At the DFT (r2SCAN) level, Na2Ti2O5 (space group Ima2) shows a bulk modulus of 89 GPa.
At the SevenNet-l3i5 (machine-learned potential) level, ordered MgS<sub>0.8</sub>Se<sub>0.2</sub> (space group R3m) shows a bulk modulus of 54 GPa.
According to DFT-PBEsol, La4SeS3Cl4 (space group Pm) has a bulk modulus of 71 GPa.
According to r2SCAN+rVV10, ordered Cd<sub>0.8</sub>Zn<sub>0.2</sub>Te (space group I-4) has a bulk modulus of 44 GPa.
At the r2SCAN+rVV10 level, Ba<sub>9</sub>As<sub>4</sub>S<sub>15</sub> (space group R3m) shows a bulk modulus of 36 GPa.
According to DFT (r2SCAN), YNi4In6 (space group I-42m) has a bulk modulus of 98 GPa.
According to MACE-MPA-0 (machine-learned potential), ZnBi2PbO6 (space group R3) has a bulk modulus of 67 GPa.
At the r2SCAN+rVV10 level, olivine-type Mn2SiS4 (space group Pnma) shows a bulk modulus of 64 GPa.
According to DFT (r2SCAN), Ru<sub>2</sub>AgZn<sub>9</sub> (space group P4/mmm) has a bulk modulus of 132 GPa.
According to DFT (r2SCAN), CdIn<sub>4</sub>Sb<sub>4</sub>S (space group R3m) has a bulk modulus of 45 GPa.
According to DFT (r2SCAN), Ra2HCl2F (space group P4/nmm) has a bulk modulus of 37 GPa.
At the DFT (r2SCAN) level, AgBiIn4S8 (space group R3m) shows a bulk modulus of 67 GPa.
At the DFT (r2SCAN) level, Mg<sub>2</sub>Ir (space group Cmcm) shows a bulk modulus of 109 GPa.
At the DFT (r2SCAN) level, Cs<sub>2</sub>MnFe(CN)<sub>6</sub> (space group Fm-3m) shows a bulk modulus of 55 GPa.
At the r2SCAN+U level, Zn2CoWO6 (space group R3) shows a bulk modulus of 164 GPa.
According to r2SCAN+U, Mn<sub>2</sub>AsPO<sub>7</sub> (space group Cm) has a bulk modulus of 110 GPa.
At the DFT (r2SCAN) level, BaAg2Sn3 (space group P6/mmm) shows a bulk modulus of 52 GPa.
According to DFT (r2SCAN), Rh6CuAl5 (space group Cmmm) has a bulk modulus of 215 GPa.
At the DFT (r2SCAN) level, Ta (space group R-3m) shows a bulk modulus of 203 GPa. Experimentally, Ta (bcc, Im-3m) has a bulk modulus of 200 GPa.
At the DFT (r2SCAN) level, Y<sub>2</sub>ReB<sub>6</sub> (space group Pbam) shows a bulk modulus of 212 GPa.
At the DFT (r2SCAN) level, V<sub>2</sub>RhPd<sub>6</sub> (space group C2/m) shows a bulk modulus of 185 GPa.
At the DFT (r2SCAN) level, Sc3Fe (space group Cmcm) shows a bulk modulus of 61 GPa.
At the HISS level, Ti<sub>2</sub>GeN (space group R-3m) shows a bulk modulus of 190 GPa.
According to DFT (r2SCAN), KHf20HTe8 (space group Pm) has a bulk modulus of 34 GPa.